ScRhIrGa (Pmmm, no. 47); r²SCAN; number of 3d electrons per scandium atom in filled states: 1.8; EF-referenced center of mass of the occupied Sc 3d partial DOS: -3.21 eV; number of 4d electrons per rhodium atom in filled states: 8.4; EF-referenced center of mass of the occupied Rh 4d partial DOS: -2.83 eV; number of 5d electrons per iridium atom in filled states: 8.1; EF-referenced center of mass of the occupied Ir 5d partial DOS: -3.04 eV
Sc4Hf3ZrN8 (R-3m, no. 166), P substituting for N (P_N) (next to 2 Hf, 3 Sc and 1 Zr), 1 in 16; optB86b-vdW (remark: doubtful: it includes the strain energy of another functional's geometry); substitutional energy: 3.71 eV
WBe22 (Fd-3m, no. 227), (111) slab, terminated by 6 Be over 3 Be; r²SCAN; work function Φ: 4.67 eV
MgHfZrIn3 (I4/mmm); optB86b-vdW (remark: doubtful: it includes the strain energy of another functional's geometry); ΔEf: -0.18 eV/atom
LaTaON2 (Imma, no. 74); r²SCAN+rVV10; ΔEf: -2.27 eV/atom
Ta5Mo (P4/mmm, no. 123); r²SCAN (remark: metallic, and in good metals electrons carry most of the heat); K/G: 3.35; longitudinal sound velocity: 4.35 km/s; shear wave velocity: 2.01 km/s; average acoustic velocity: 2.26 km/s; Debye characteristic temperature: 259 K; κph,min: 0.69 W/mK
ilmenite TiSnO3; HSE06+D3; calculated minimum vertical gap between the valence and conduction bands: 2.21 eV; mass density: 4.88 g/cm3; formation energy with respect to competing phases: 44 meV per atom
CdSe (P4_2/mnm, no. 136); r²SCAN+rVV10 and r²SCAN; αe: 0.432; electron-polaron binding energy Eb: 11 meV; electron polaron mass: 0.12 m0; Fröhlich coupling constant α for holes: 1.19; h⁺ polaron binding energy: 30 meV; mean longitudinal optical phonon energy: 25 meV
ordered In0.5Ga0.5N (R3m, no. 160), at 8 GPa; GFN1-xTB (tight binding); average volume per atom: 13.8 A^3/atom
2H-AlN, Ga–Ti complex (Ga_Al–Ti_Al); HSE06; pairing energy (Fermi level at the valence band maximum, energy cost of separating the pair): 0.02 eV; pairing energy (Fermi level in the middle of the gap, energy cost of separating the pair): 0.02 eV; pairing energy (Fermi level at the conduction band minimum, energy cost of separating the pair): -0.03 eV; pairing energy (neutral pair from neutral constituents, energy cost of separating the pair): 0.00 eV
Y3Zn2Al4 (C2/m, no. 12); r²SCAN; electric field gradient Vzz at Zn: 5.12 ×10²¹ V/m²; ηQ(Zn): 0.15; magnitude of CQ(Zn): 15.1 MHz; highest Zn NQR frequency: 4.51 MHz
Mg2Cu3Ga2 (C2/m, no. 12); r²SCAN; Cu 3d partial density of states at the Fermi level per eV per Cu atom: 0.074; Ga 4s partial density of states at the Fermi level per eV per Ga atom: 0.048; Ga 4p partial density of states at the Fermi level per eV per Ga atom: 0.41
Cu2ZnSnS4 (P-42m); HSE06+SOC; intrinsic a-axis conductivity normalised by the relaxation time τ at 600 K: 0.00043 ×10¹⁸ per Ω m s; intrinsic a-axis conductivity normalised by the relaxation time τ at 900 K: 0.021 ×10¹⁸ per Ω m s; ratio of c-axis electrical conductivity to relaxation time at 600 K without doping: 0.00041 ×10¹⁸ per Ω m s; ratio of c-axis electrical conductivity to relaxation time at 900 K without doping: 0.020 ×10¹⁸ per Ω m s
Li4Tb3BiS8 (R-3m, no. 166); r²SCAN; electron effective mass for density of states calculations: 0.95 m0; effective density of states at the conduction band edge at 300 K: 2.3e+19 cm⁻³; energy difference between the first and second conduction bands: 0.00 eV; hole effective mass: 0.73 m0; valence-band density-of-states effective mass: 2.1 m0; effective DOS Nv (T = 300 K): 7.6e+19 cm⁻³
Ti4N5 (I4/m, no. 87), (130) slab; r²SCAN; E_surf: 1.27 J/m²
AgCd2AlS4 (I-42m); HSE06; lattice thermal conductivity along the a axis at 300 K from the Boltzmann transport equation with HSE06: 2.95 W/mK; HSE06-BTE κl ∥ b at 300 K: 2.95 W/mK; κL,c (300 K, BTE, HSE06): 2.79 W/mK; thermal-conductivity-weighted median phonon mean free path at 300 K from HSE06 BTE calculations: 117.1 nm; direction-averaged LTC in the isotopically pure limit at 300 K (phonon BTE at the HSE06 level): 2.91 W/mK; Γ_4ph/Γ_total of heat-carrying modes (300 K, BTE, HSE06): 24.2 %
K2SrZn2O4 (C2/m, no. 12); r²SCAN; ΔEf: -1.86 eV/atom
Cr3Ge (Pm-3n, no. 223); MS-B86bl; electronic DOS in a window of about ±0.2 eV centered on the Fermi energy: 0.731 states/eV per atom
P4/nmm SnO(001) on Fm-3m GeTe(100); r²SCAN+rVV10; work per unit area to separate the interface into two free surfaces: 0.301 J/m²; smallest cross-interface atomic separation: 3.66 angstrom; interfacial dipole shift: -0.116 eV
TiMoZn2 (P4/mmm, no. 123); r²SCAN; reflectance at 450 nm: 57 %; reflectance at 550 nm: 56 %; reflectance at 633 nm: 55 %; reflectance at 650 nm: 55 %
4H-SiC (P6_3mc, no. 186), O–F complex (O_C–F_i); HSE06; pairing energy (Fermi level at the valence band maximum, energy cost of separating the pair): 1.12 eV; pairing energy (Fermi level in the middle of the gap, energy cost of separating the pair): 2.99 eV; pairing energy (Fermi level at the conduction band minimum, energy cost of separating the pair): 1.44 eV; pairing energy (neutral pair from neutral constituents, energy cost of separating the pair): 4.58 eV
Cu2GaBS4 (I-4), S on B's site; r²SCAN with HSE06 band edges; N_unpaired (q = +1): 0.00; N_unpaired (q = 0): 1; N_unpaired (q = -1): 0.00; N_unpaired (q = -2): 1; N_unpaired (q = -3): 0.00
FeCo10Ni (Pmm2); EAM (force field); VRH shear modulus G: 62.81 GPa; aggregate Young's modulus Y (VRH): 168.9 GPa; Poisson's ratio (Voigt–Reuss–Hill average): 0.345; longitudinal sound velocity vl (polycrystalline): 5.503 km/s; transverse sound velocity vt of the polycrystalline aggregate: 2.679 km/s; ΘD (elastic): 401.4 K
Ta3Mo7 (C2/m); r²SCAN; number of 5d electrons per tantalum atom in filled states: 3.9; EF-referenced center of mass of the occupied Ta 5d partial DOS: -2.38 eV; number of 4d electrons per molybdenum atom in filled states: 5.2; EF-referenced center of mass of the occupied Mo 4d partial DOS: -2.45 eV